Mg2CdZnSe2S2 (space group C2) | HSE06 | cell volume V (16 atoms) 388.9 Å³
Ti5Si2N3 (space group No. 71) | HSE06 | unit cell volume (Z = 2) 240.4 Å³
Au4Ag2ZnCd (space group I4/mmm) | PET-MAD-S 1.6 (machine-learned potential) | unit-cell volume 279.8 Å³ | number of atoms in the cell 16
La5Ag4Al (space group P4/mmm) | PET-OMAD-S (machine-learned potential) | volume of the conventional unit cell (Z = 1) 264.1 Å³ | volume per atom 26.41 Å³
α-MoB2 (space group No. 191) | vdW-DF3-opt1 | volume of the conventional unit cell (3 atoms) 26.09 Å³ | volume per atom 8.696 Å³
BaKF3 (space group No. 161) | r²SCAN | volume of the conventional unit cell (hexagonal axes, 30 atoms) 655.2 Å³ | volume per atom 21.84 Å³
NiO (space group R-3m) | SevenNet-l3i5 (machine-learned potential) | conventional cell volume (hexagonal axes, 6 atoms) 56.50 Å³
GaInAg (space group No. 46) | PBEsol | volume of the conventional unit cell (12 atoms) 236.5 Å³
Zr6ZnN3 (space group No. 11) | r²SCAN | unit cell volume 319.6 Å³ | number of formula units Z 2
RePS (space group No. 31) | vdW-DF3-opt2 | conventional cell volume 91.50 Å³ | number of formula units Z 2
Os2Pt (space group P-3m1) | r²SCAN | unit-cell volume 130.0 Å³ | number of atoms in the cell 9
Al2CuCo2 (space group No. 69) | MACE-MPA-0 (machine-learned potential) (remark: doubtful: it relaxed to a cell whose proportions differ from the given one's by over 8%) | conventional cell volume 241.4 Å³ | number of atoms in the cell 20